According to G0W0+BSE, LiBSiO4 in I-4 has a binding energy E_b of the lowest-energy direct exciton of 1.196 eV, an E_opt (first bright exciton) of 9.463 eV and a BSE refractive index at 589 nm of 1.609. At the r²SCAN+rVV10 and HSE06 level, MnC10O2N8H8 in #2 shows a highest longitudinal-optic (LO) polar mode frequency of 3210 cm-1. At the r²SCAN+U shifted to the HSE06 gap level, MgCoO3 in #62 shows a calculated onset–gap separation (E_onset − E_gap) of 0.39 eV, a photon energy hν at the 10 per micron onset of direct absorption of 1.87 eV, a coefficient of direct absorption for 589 nm light of 26 per μm and an ideal solar cell efficiency η (thickness L = 0.5 μm, direct absorption) of 21.4 %. At the r2SCAN meta-GGA level, Mg3Ir3Si8 in #216 shows an Ir 5d partial density of states at the Fermi level per eV per Ir atom of 0.36 and a Si 3p partial density of states at the Fermi level per eV per Si atom of 0.39. At the r2SCAN meta-GGA level, Ti2TaC3 in #62 shows a mean imaginary dielectric constant ε₂ due to interband transitions at wavelengths of 800 to 2500 nm of 8.0. According to r²SCAN+rVV10, rock salt magnesium telluride has a bandgap pressure coefficient α_P of 11.5 meV/GPa, a calculated dE_g/d ln V of -0.59 eV, a calculated dE_g^dir/d ln V of -3.37 eV and a bulk modulus of elasticity of 51.7 GPa. According to HSE06 with spin–orbit coupling, free carriers (electrons) in ZnBeTe2 in #31 has a Seebeck coefficient at 900 K and a carrier concentration of 1e+18 cm⁻³ of -718 μV K⁻¹, a Seebeck coefficient at 900 K and a carrier concentration of 1e+19 cm⁻³ of -520 μV K⁻¹, a Seebeck coefficient at 900 K and a carrier concentration of 1e+20 cm⁻³ of -325 μV K⁻¹ and a Seebeck coefficient at 900 K and a carrier concentration of 1e+21 cm⁻³ of -144 μV K⁻¹. According to r²SCAN+rVV10, FeC6N2H6S2Cl2 in C2/c has a D_calc of 2.11 g cm⁻³, an E_hull (compound itself excluded from the hull) of 281 meV atom⁻¹ and an E_coh of 4.57 eV per atom. At the HSE06 hybrid DFT level, U2CoC2 in #139 (remark: without LO-TO splitting) shows a highest Γ-point phonon frequency of 712 cm-1. According to r2SCAN meta-GGA, AgVF6 in #166 has an average Bader volume of Ag of 18.1 Å³, an average Bader volume of V of 5.7 Å³ and an average Bader volume of F of 12.7 Å³. At the r2SCAN meta-GGA level, Ca3TeO6 in R-3 (at 300 K) shows a lattice thermal conductivity κ_L in the a direction of 3.5 W/(m·K), a b-direction phonon thermal conductivity k_ph of 3.5 W/(m·K) and a lattice thermal conductivity along [001] of 3.1 W/(m·K). At the r²SCAN+rVV10 level, Fr3Br2F in #63 shows a principal component of the electric field gradient at the fluorine site of 0.25 ×10²¹ V/m² and an asymmetry parameter η of the F EFG tensor of 0.44. According to r²SCAN with HSE06 band edges, a Mg dopant on an Y site (MgY) in double perovskite Sr2YSbO6 (at the defect's most favorable μ limit) has a charge-state 0 formation energy (E_F at the VB maximum) of 1.17 eV and a charge-state -1 formation energy (E_F at the VB maximum) of 2.30 eV. At the DFT (PBEsol) level, Sr2RuRhO6 in #148 (remark: doubtful: the moment doesn't fit the electron count, so bands are partly filled on this k-mesh) shows an electronic density of states near the Fermi level (within about 0.4 eV) of 0.450 states/eV per atom, a spin polarization near E_F of -6.85 % and a largest atomic spin magnetic moment of 1.356 μ_B. According to r2SCAN meta-GGA, ordered SrZr0.75Ti0.25O3 in #2 has a m_e* of 0.89 m0. According to r2SCAN meta-GGA, BaScPt2Zn in I-4m2 has a plasma frequency of 3.39 eV, a root-mean-square Fermi velocity of 4.25 ×10⁵ m/s, a figure of merit ρ_0λ of 19.5 ×10⁻¹⁶ Ω m², a lowest plasma frequency ω_p of 3.16 eV, a maximum Drude plasma frequency of 3.80 eV and a product of resistivity and electron mean free path along the most favourable axis of 16.2 ×10⁻¹⁶ Ω m². According to DFT-LDA, ordered Ba0.5Ca0.5MoO4 in #82 (remark: doubtful: it includes the strain energy of another functional's geometry) has a formation energy of -2.84 eV per atom. At the r2SCAN meta-GGA level, TaNiRuPt in #47 shows a C44 of 183 GPa, a C55 of 172 GPa and a C66 of 180 GPa. According to r2SCAN meta-GGA, CaLa4Al5 in #123 has an average Ca Bader charge of 1.26 e, an average La Bader charge of 1.10 e and an average Al Bader charge of -1.13 e. At the HSE06 hybrid DFT level, CdSiP2 (cadmium silicon phosphide) in #122 (uniaxial strain ε = +1% along [100]) shows a cell volume per atom of 21.3 A^3/atom. According to r2SCAN meta-GGA, V5CoIr4 in P4/mmm has an absorptive part of the interband relative permittivity at 0.5 eV of 78, an absorptive part of the interband relative permittivity at 0.75 eV of 50, an absorptive part of the interband relative permittivity at 1 eV of 29, an absorptive part of the interband relative permittivity at 1.25 eV of 28, an absorptive part of the interband relative permittivity at 1.5 eV of 32 and an absorptive part of the interband relative permittivity at 2 eV of 33. According to r2SCAN meta-GGA, TaPt9Zn2 in #123 has a ρλ product along the least favorable axis of 17.9 ×10⁻¹⁶ Ω m². At the r2SCAN meta-GGA level, the (11-20) surface of Nd2Zn15Ge2 in R-3m shows a surface energy of 0.91 J m⁻². At the r²SCAN+U+rVV10 level, Ni2(SeO3)(SeO4) in Cm shows a switching energy barrier ΔE (upper limit) of 113 meV atom⁻¹, an upper bound on the polar well depth of 113 meV atom⁻¹ and an energy difference ΔE (non-polar reference minus polar structure) of 113 meV atom⁻¹. According to r²SCAN+rVV10, Ba12Ga3O4 in Im-3 has a principal component of the electric field gradient at the barium site of -14.8 ×10²¹ V/m², an asymmetry parameter η of the Ba EFG tensor of 0.51, a Ba quadrupolar coupling constant C_Q (absolute value) of 84.7 MHz, a highest Ba NQR frequency of 44.2 MHz, a principal component of the electric field gradient at the gallium site of -2.18 ×10²¹ V/m² and an asymmetry parameter η of the Ga EFG tensor of 0.44. According to r²SCAN+rVV10, Rb2LiGeBr5 in Cmc21 has a m_e* of 0.72 m0. At the DD-RSH-CAM level, an O-site vacancy (VO) in SbPO4 (antimony(III) phosphate) in #11 (4f position, fractional coordinates 0.18, 0.57, 0.23) (remark: further charges may be stable) shows an ε(2+/0) − E_v of 3.23 eV and an E_c − ε(2+/0) of 3.64 eV. At the HSE06 hybrid DFT level, the (10-10) surface of La3NiInS7 in P63 (ending in half a plane of Ni over S, from the bulk band edges) shows a surface electron affinity of 3.32 eV. At the r2SCAN meta-GGA level, Ag2CdSiS4 in #31 shows a slope of the CB edge energy vs. temperature at room temperature in a fixed cell of -0.16 meV/K, a zero-point renormalization of the conduction band minimum at fixed lattice parameters of -43 meV and a CB edge energy shift ΔE_c at room temperature excluding lattice expansion of -76 meV. At the r2SCAN meta-GGA level, Ca3Mg2Cu2As4 in #164 shows a VB1–VB2 splitting of 0.00 eV. At the r²SCAN+rVV10 level, C6H7Cl2N in #14 shows a principal component of the electric field gradient at the nitrogen site of 2.22 ×10²¹ V/m², an asymmetry parameter η of the N EFG tensor of 0.80, a N quadrupolar coupling constant C_Q (absolute value) of 1.10 MHz and a highest N NQR frequency of 1.05 MHz. At the HSE06 hybrid DFT level, the (101) surface of SrSnS3 in Pnma (ending in S over Sr, from the bulk band edges) shows an E_vac − E_VBM of 6.20 eV.